Calculated properties

## KLiTe (P4/nmm, No. 129), holes
HSE06 + spin-orbit coupling results
peak relaxation-time-normalized power factor at room temperature: 6.1 ×10¹⁰ W/(m K² s)
peak relaxation-time-normalized power factor at 600 K: 13 ×10¹⁰ W/(m K² s)
peak relaxation-time-normalized power factor at 900 K: 25 ×10¹⁰ W/(m K² s)

## SrBiO2(NO3) (Cm, No. 8), electrons
HSE06 + spin-orbit coupling results
peak relaxation-time-normalized power factor at room temperature: 5.8 ×10¹⁰ W/(m K² s)
peak relaxation-time-normalized power factor at 600 K: 11 ×10¹⁰ W/(m K² s)
peak relaxation-time-normalized power factor at 900 K: 11 ×10¹⁰ W/(m K² s)

## Fe6Ga5 (C2/m)
r²SCAN results
bulk modulus B: 135 GPa

## Sr2ZnSnS5 (Cmc21)
r²SCAN results
band gap pressure coefficient: -20.4 meV/GPa
calculated hydrostatic deformation potential of the gap (dE_g/dlnV): 0.92 eV
calculated direct band gap deformation potential ∂E_g,dir/∂ln V: 0.92 eV
bulk modulus: 44.9 GPa

## Ti3RuPd2 (P4/mmm, No. 123)
r²SCAN results
magnetic moment per atom: 0.0 μB per atom

## YbPt2Si2 (I4/mmm, No. 139)
GGA-PBEsol results
electronic density of states near the Fermi level (within about 0.2 eV): 0.532 states/eV per atom

## La2AgZn3In4 (P-4m2, No. 115)
r²SCAN results
lanthanum electric field gradient (V_zz): 5.30 ×10²¹ V/m²
η of the EFG at La: 0.36
magnitude of the La quadrupole coupling constant: 26.4 MHz
highest NQR transition frequency for La: 5.58 MHz
silver electric field gradient (V_zz): -4.00 ×10²¹ V/m²
η of the EFG at Ag: 0.00

## Mn2MoGa (P4/mmm)
r²SCAN results
ω_p: 3.76 eV
Fermi-surface rms average of v_F: 3.58 ×10⁵ m/s
electrical resistivity times electron MFP: 14.0 ×10⁻¹⁶ Ω m²
minimum plasma frequency: 3.65 eV
ω_p,max: 3.97 eV
ρλ product along the best axis: 13.6 ×10⁻¹⁶ Ω m²